| crystal | symmetry | theory | result |
|---|---|---|---|
| Ta8W | P-31m | r2SCAN | average volume per atom 17.8 A^3/atom |
| Pu$_3$Cl$_3$F$_5$ | #189 | r2SCAN+U | magnitude of the Pu spin magnetic moment with spin-orbit coupling 4.55 μ_B; total spin mag. moment incl. SO coupling 15.56 μB per formula unit |